Calculated properties

AuSbAs (P213); r²SCAN; states at Fermi level with spin-orbit coupling 0.47 per eV per atom
Au3 Ba4 Pd1 (Pmm2, orthorhombic); r²SCAN; states at Fermi level with spin-orbit coupling 0.67 per eV per atom
As4 Ba4 Ta1 (P4₂/nmc, tetragonal); r2SCAN+rVV10; states at Fermi level with spin-orbit coupling 0.28 per eV per atom
FeCoPt3 (P21/m); r²SCAN; states at Fermi level with spin-orbit coupling 0.41 per eV per atom; cohesive energy with spin-orbit coupling 5.14 eV/atom
Ag1 Au7 In2 Sb2 (C2/m, monoclinic); r²SCAN; states at Fermi level with spin-orbit coupling 0.34 per eV per atom
Br8 Cs1 Hf1 Rb2 (P2/m, monoclinic); r2SCAN+rVV10; states at Fermi level with spin-orbit coupling 0.05 per eV per atom
Co3 P1 W2 (P6₃/mmc, hexagonal); r²SCAN; states at Fermi level with spin-orbit coupling 0.77 per eV per atom; cohesive energy with spin-orbit coupling 5.56 eV/atom
P4 Ta5 (I4/m, tetragonal); r²SCAN; states at Fermi level with spin-orbit coupling 0.30 per eV per atom; cohesive energy with spin-orbit coupling 6.48 eV/atom
YBi12O20 (I23); r²SCAN; states at Fermi level with spin-orbit coupling 0.38 per eV per atom
Al1 Mn5 Pt6 (Cmmm, orthorhombic); r²SCAN; states at Fermi level with spin-orbit coupling 0.27 per eV per atom; cohesive energy with spin-orbit coupling 4.99 eV/atom
Cu1 Li1 Np1 O4 (Imma, orthorhombic); r²SCAN; states at Fermi level with spin-orbit coupling 0.14 per eV per atom
Ir4 La1 Sc1 (F4̄3m, cubic); r²SCAN; states at Fermi level with spin-orbit coupling 0.71 per eV per atom; cohesive energy with spin-orbit coupling 6.30 eV/atom
Ni7 Pt5 (P2, monoclinic); r²SCAN; states at Fermi level with spin-orbit coupling 0.80 per eV per atom; cohesive energy with spin-orbit coupling 4.90 eV/atom
Au2GaBi (Pmmn); r²SCAN; states at Fermi level with spin-orbit coupling 0.38 per eV per atom
Se8 Ta1 V3 (P6̄m2, hexagonal); r2SCAN+rVV10; states at Fermi level with spin-orbit coupling 0.14 per eV per atom
Au2 Ca3 Sn4 (C2/m, monoclinic); r²SCAN; states at Fermi level with spin-orbit coupling 0.38 per eV per atom
Ti2W2Mn (I4/mmm); r²SCAN; states at Fermi level with spin-orbit coupling 0.99 per eV per atom; cohesive energy with spin-orbit coupling 5.59 eV/atom
Br3 Co1 La6 Pt2 (C2/m, monoclinic); r2SCAN+rVV10; states at Fermi level with spin-orbit coupling 0.66 per eV per atom
MnNb2Te6 (C2/m); r2SCAN+rVV10; states at Fermi level with spin-orbit coupling 0.41 per eV per atom
Au8 Mg2 Zn1 (Immm, orthorhombic); r²SCAN; states at Fermi level with spin-orbit coupling 0.24 per eV per atom
In1 Sn4 V1 (P4/mcc, tetragonal); r²SCAN; states at Fermi level with spin-orbit coupling 0.43 per eV per atom
PtCuAu14 (Amm2); r²SCAN; states at Fermi level with spin-orbit coupling 0.38 per eV per atom
Ir1 Ta8 Ti2 (C2/m, monoclinic); r²SCAN; states at Fermi level with spin-orbit coupling 1.12 per eV per atom; cohesive energy with spin-orbit coupling 7.04 eV/atom
F6 Fe1 Tl2 (P1̄, triclinic); r2SCAN+U; states at Fermi level with spin-orbit coupling 0.15 per eV per atom
Co1 Cr1 Pt2 (P4/mmm, tetragonal); r²SCAN; states at Fermi level with spin-orbit coupling 0.60 per eV per atom; cohesive energy with spin-orbit coupling 4.87 eV/atom
Au1 Ba2 In1 Te5 (Cmc2₁, orthorhombic); r2SCAN+rVV10; states at Fermi level with spin-orbit coupling 0.18 per eV per atom
Nb5 W3 (P4/mmm, tetragonal); r²SCAN; states at Fermi level with spin-orbit coupling 0.82 per eV per atom; cohesive energy with spin-orbit coupling 6.84 eV/atom
Cr1 Ir5 V4 (P4/mmm, tetragonal); r²SCAN; states at Fermi level with spin-orbit coupling 0.99 per eV per atom; cohesive energy with spin-orbit coupling 5.89 eV/atom
Ga3 Ge2 Ir1 Y3 (P6̄2m, hexagonal); r²SCAN; states at Fermi level with spin-orbit coupling 0.23 per eV per atom
Ir2 Si3 Ti3 (Cmcm, orthorhombic); r²SCAN; states at Fermi level with spin-orbit coupling 0.60 per eV per atom; cohesive energy with spin-orbit coupling 6.00 eV/atom
Zr2TiAuO (P4/mmm); r²SCAN; states at Fermi level with spin-orbit coupling 0.49 per eV per atom
Ge2 Ho2 Os1 (C2/m, monoclinic); r²SCAN; states at Fermi level with spin-orbit coupling 0.44 per eV per atom